LDA predicts that rhombohedral LiSr3IrO6 in R-3c, #167 (remark: another spin order may be lower) has a magnetic moment per formula unit of 1.27 μB.
r2SCAN predicts that tetragonal CsKLiGaF6 in P42/mmc, #131 has a magnetic moment of 0.00 μB/formula unit.
rev-vdW-DF2 gives NaDyS2 in R-3m (remark: 4f moments left out) a total magnetic moment of 0.00 μB per formula unit.
r2SCAN predicts that rhombohedral BiRuAl2O6 in R3, #146 (remark: another spin order may be lower) has a magnetic moment per formula unit of 1.0 μB.
r2SCAN+U predicts that triclinic Y18MnMo5O36 in P1, #1 (remark: the magnetic order is undecided) has a magnetic moment of 3.0 μB/formula unit.
r2SCAN+rVV10 predicts that orthorhombic CsPb2Br5 in Cmmm, #65 has a net moment per formula unit of 0.00 μB.
r2SCAN predicts that rhombohedral Ti9B4C7 in R-3m, #166 has a magnetic moment per formula unit of 0.00 μB.
PBEsol gives tetragonal CaIrSi2P in I4mm, #107 a magnetic moment per formula unit of 0.00 μB.
r2SCAN+U+rVV10 gives tetragonal CsTl2FeCl5 in I4/mcm, #140 a net magnetic moment of 0.00 μB/formula unit.
r2SCAN+U predicts that triclinic Fe38O39 in P-1, #2 has a total magnetic moment per formula unit of 0.00 μB.
r2SCAN+rVV10 predicts that trigonal Mg2Al2Te2SeS2 in P-3m1, #164 has a total magnetic moment of 0.00 μB per formula unit.
r2SCAN gives Cr2N in Pbcn a net moment of 0.00 μB/formula unit.
r2SCAN gives orthorhombic CaFeSi2 in Cmcm, #63 a total spin moment of 0.00 μB per formula unit.
r2SCAN gives orthorhombic Sr2Sc2O5 in Pmma, #51 a net moment of 0.00 μB per formula unit.
r2SCAN gives tetragonal CaPtN in P42/mmc, #131 a net moment of 0.00 μB per formula unit.
vdW-DF-cx gives VSnTiS6 in Cm (remark: another spin order may be lower) a magnetic moment per formula unit of 0.91 μB.